Simulation summary

| Compound | Space group | Functional | Remark | Result |
|---|---|---|---|---|
| tetragonal Mn4NiIn5 | P4/mmm | v2-sregTM | another spin order may be lower | net moment per formula unit 13.60 μB |
| ilmenite NaSbO3 | R-3 | PBEsol | - | magnetic moment 0.00 μB per formula unit |
| orthorhombic perovskite PrInO3 | - | r²SCAN+rVV10 | 4f moments left out | magnetic moment per formula unit 0.00 μB |
| hexagonal SrPb2Cl6 | P-62m | r²SCAN+rVV10 | - | net magnetisation 0.00 μB per formula unit |
| orthorhombic HfMoRu | Pmma | r2SCAN | - | total magnetic moment per formula unit 0.00 μB |
| orthorhombic HfGe2O6 | Pbcn | HSE06 | - | total spin moment 0.00 μB/formula unit |
| tetragonal TiNbAu4 | P4/mmm | r2SCAN | - | total spin moment per formula unit 1.14 μB |
| rhombohedral Ca3La2Co6 | R-3m | r²SCAN+rVV10 | - | magnetic moment 0.00 μB/formula unit |
| rhombohedral WB6C6N6 | R-3 | r2SCAN | - | magnetic moment 0.00 μB/formula unit |
| B2 LaP | - | r2SCAN | - | magnetic moment 0.00 μB/formula unit |
| tetragonal Cs4NpO5 | I4/m | r²SCAN+rVV10 | - | total spin moment per formula unit 0.00 μB |
| hexagonal NaGeN | P6_3mc | r2SCAN | - | net magnetic moment 0.00 μB per formula unit |